Calculated properties

We ran LDA+U on cubic RbCdF3 (Pm-3m) and found that its volume of the conventional unit cell (5 atoms) is 81.85 Å³. We ran r2SCAN meta-GGA on Ba3SnO5 (I4/mcm) and found that its volume of the conventional unit cell (36 atoms) is 664.6 Å³ and its volume per atom is 18.46 Å³. When Ag₂Mg₃La (P6/mmm) is calculated with r2SCAN+rVV10, the volume of the conventional unit cell is 413.5 Å³, the number of atoms in the cell is 18 and the volume per atom is 22.97 Å³. We ran DFT-LDA on InScO₃ (R3c) and found that its volume of the conventional unit cell (hexagonal axes) is 356.6 Å³, its number of formula units Z is 6 and its volume per atom is 11.89 Å³. When niobium phosphide (NbP) (P-6m2) is calculated with r2SCAN meta-GGA, the volume of the conventional unit cell is 32.04 Å³ and the number of formula units Z is 1. We ran GGA-PBE on Co₇Rb₄Ge₂ (R-3m) and found that its volume of the conventional unit cell (hexagonal axes, Z = 3) is 968.8 Å³. When open-framework Si (Si24) (Cmcm) is calculated with GFN1-xTB (tight binding), the volume of the conventional unit cell is 569.5 Å³ and the number of atoms in the cell is 24. We ran rVV10 on VPt2S5Se (P3m1) and found that its volume of the conventional unit cell (Z = 1) is 176.3 Å³. When D03 Fe3Ga (Fm-3m) is calculated with GGA-PBEsol, the volume of the conventional unit cell is 181.9 Å³ and the number of formula units Z is 4. When CsCl-type AlPd is calculated with GGA-PBEsol, the volume of the conventional unit cell (Z = 1) is 28.19 Å³ and the volume per atom is 14.10 Å³. We ran r2SCAN meta-GGA on magnesium sulphide (MgS) (P4₂/mnm) and found that its volume of the conventional unit cell (Z = 4) is 188.2 Å³. When Al₃B₅N₈ (Pm) is calculated with DFT-LDA, the volume of the conventional unit cell is 165.5 Å³, the number of atoms in the cell is 16 and the volume per atom is 10.34 Å³. We ran DFT-LDA on HfFeCoGa (F-43m) and found that its volume of the conventional unit cell (Z = 4) is 203.7 Å³ and its volume per atom is 12.73 Å³. We ran r2SCAN meta-GGA on NaBe6Al4SbO15 (R3m) and found that its volume of the conventional unit cell (hexagonal axes, 81 atoms) is 703.9 Å³ and its volume per atom is 8.690 Å³. When ZrSnTe4 (I-4) is calculated with r2SCAN meta-GGA, the volume of the conventional unit cell is 483.3 Å³ and the number of atoms in the cell is 12. We ran r2SCAN+rVV10 on MoSnAu₂S₆ (P-1) and found that its volume of the conventional unit cell is 854.0 Å³ and its number of atoms in the cell is 40. When Pt₃Sc₄Ge (Pmm2) is calculated with GGA-PBEsol, the volume of the conventional unit cell (Z = 1) is 146.4 Å³. When rock-salt RbH (Fm-3m) is calculated with PET-MAD (a learned potential that was trained on r2SCAN), at its own relaxed structure and not DFT's, the volume of the conventional unit cell (Z = 4) is 213.5 Å³ and the volume per atom is 26.69 Å³. When In₂Ga₃As₃Bi₂ (R3m) is calculated with N12, the volume of the conventional unit cell (hexagonal axes, Z = 3) is 858.3 Å³. When Bi₂Ge₃Te₆ (R-3m) is calculated with r2SCAN+D4, the volume of the conventional unit cell (hexagonal axes, Z = 3) is 1002 Å³ and the volume per atom is 30.37 Å³. We ran PET-OMat-S (machine-learned potential) on Al₃PtTa₂ (P6₃/mmc) and found that its volume of the conventional unit cell (Z = 2) is 187.0 Å³ and its volume per atom is 15.59 Å³. When TaBiSr₂O₆ (Amm2) is calculated with PET-MAD-S 1.6 (machine-learned potential), the volume of the conventional unit cell (Z = 2) is 333.7 Å³. When Cu₅NiCo₄ (P3m1) is calculated with r2SCAN meta-GGA, the volume of the conventional unit cell (10 atoms) is 111.2 Å³ and the volume per atom is 11.12 Å³. We ran GGA-PBE on RhAl (P3m1) and found that its volume of the conventional unit cell is 58.77 Å³, its number of atoms in the cell is 4 and its volume per atom is 14.69 Å³.